DFT results

| formula | symmetry | case | theory | remark | result |
|---|---|---|---|---|---|
| PtPd2Ge4 | R-3m | - | r2SCAN+rVV10 | - | ΔE<sub>f</sub> -0.29 eV per atom |
| Ba2Se3S | P1 | - | r2SCAN and r2SCAN+rVV10 | signs depend on the cell's orientation | linear EO (Pockels) coefficient r<sub>51</sub> 0.40 pm/V; linear EO (Pockels) coefficient r<sub>61</sub> 0.39 pm/V; linear EO (Pockels) coefficient r<sub>23</sub> 0.36 pm/V; linear EO (Pockels) coefficient r<sub>53</sub> -0.33 pm/V; linear EO (Pockels) coefficient r<sub>21</sub> -0.32 pm/V; linear EO (Pockels) coefficient r<sub>42</sub> -0.28 pm/V |
| (010) Na<sub>3</sub>ThP<sub>3</sub>O<sub>11</sub> surface | P-1, no. 2 | terminated by O over a half-occupied layer of Na and O, from the bulk band edges | r2SCAN meta-GGA | - | surface ionisation energy 7.06 eV |
| TiInAg<sub>2</sub>CuSe<sub>4</sub> | P-42m, no. 111 | - | HSE06 hybrid DFT | - | electron effective mass m* 0.79 mₑ |
| InO (indium monoxide) | Immm, no. 71 | - | r2SCAN-L | - | volume per atom 18.5 A^3/atom |
| TaV<sub>2</sub>TiC<sub>4</sub> | Pmm2, no. 25 | - | PET-OMAD-S (machine-learned potential) | - | lowest zone-centre optic mode frequency (negative when imaginary) 129.1 1/cm |
| CaPd12B4 | Im-3 | - | r2SCAN meta-GGA | - | wavelength at the reflectance minimum 440 nm; dip reflectance 39 % |
| Y3CoO6 | Cmc21 | (110) surface, ending in O over Y | r2SCAN+U | - | surface energy 1.08 J m⁻² |
| H<sub>2</sub>CoO<sub>2</sub> | P-3m1, no. 164 | two-dimensional crystal, 4-layer | rev-vdW-DF2 | - | magnetic moment 0.60 μB/atom |
| PmCe<sub>3</sub>Na<sub>4</sub>S<sub>8</sub> | R-3m, no. 166 | - | r2SCAN meta-GGA | - | convex hull distance ΔE<sub>hull</sub> 0.0 meV per atom; mass density 3.84 g/cm^3; M<sub>tot</sub> (excl. Pm 4f) 3 μB per formula unit |
| OsZr<sub>2</sub>Si<sub>2</sub> | C2/m, no. 12 | - | r2SCAN meta-GGA | - | volume per atom 17.1 A^3/atom |
| C<sub>4</sub>H<sub>2</sub>O<sub>3</sub> | P2<sub>1</sub>2<sub>1</sub>2<sub>1</sub>, no. 19 | - | r2SCAN+rVV10 | - | nearest-neighbour C–H distance 1.08 Å; nearest-neighbour C–O distance 1.20 Å |
| Ti<sub>2</sub>CBi | P6<sub>3</sub>/mmc, no. 194 | - | r2SCAN meta-GGA | metallic, and in good metals electrons carry most of the heat | ratio of bulk modulus to shear modulus 2.28; longitudinal wave speed c<sub>L</sub> 4.87 km/s; v<sub>t</sub> 2.56 km/s; average sound speed v<sub>avg</sub> 2.86 km/s; θ<sub>D</sub> 339 K; κ<sub>ph</sub>,min 0.88 W m⁻¹ K⁻¹ |
| Hf<sub>3</sub>Cu<sub>2</sub>Tl<sub>2</sub>Se<sub>8</sub> | C2/m, no. 12 | - | r2SCAN+rVV10 | - | C46 2.9 GPa |
| Ag<sub>2</sub>BaNa<sub>2</sub>Sb<sub>2</sub> | R-3m, no. 166 | - | r2SCAN+rVV10 shifted to the HSE06 gap | - | ordinary refractive index at 589 nm 4.52; RI at 589 nm (along c) 3.44 |
| SrTeSe<sub>2</sub> | Pmn2<sub>1</sub>, no. 31 | - | r2SCAN+rVV10 | - | c-axis electron effective mass 0.44 mₑ; electron effective mass along a 0.50 mₑ; effective mass of electrons along the crystallographic b axis 0.72 mₑ |